Calculated properties

compound	symmetry	case	functional	result
Ge₅SbTe₇	Cm	-	r2SCAN+rVV10	resistivity times mean free path along worst axis 84.1 ×10⁻¹⁶ Ω m²
ordered Zn₀.₅Cd₀.₅I₂	P222₁	lattice parameters set to ZnCdAt₄ values	PBEsol	lowest optical phonon at the zone centre (negative if imaginary) 17.47 cm⁻¹; mean electronic relative permittivity 4.242; long-wavelength refractive index (mean over directions) 2.059